Computed values

- normal spinel ZnLi$_{2}$Cl$_{4}$, holes: HSE06 + spin-orbit coupling largest ratio of power factor to scattering time at 300 K 23 ×10¹⁰ W/(m K² s), largest ratio of power factor to scattering time at 600 K 39 ×10¹⁰ W/(m K² s), largest ratio of power factor to scattering time at 900 K 47 ×10¹⁰ W/(m K² s)
- cubic SrF2 (Fm-3m), electrons: HSE06 + spin-orbit coupling largest ratio of power factor to scattering time at 300 K 3.0 ×10¹⁰ W/(m K² s), largest ratio of power factor to scattering time at 600 K 8.4 ×10¹⁰ W/(m K² s), largest ratio of power factor to scattering time at 900 K 15 ×10¹⁰ W/(m K² s)